First-principles data

Formula; Space group; Theory; Net magnetic moment [μB per formula unit]
Fe5AlSi4; P4/mmm; DFT (r2SCAN); 0.00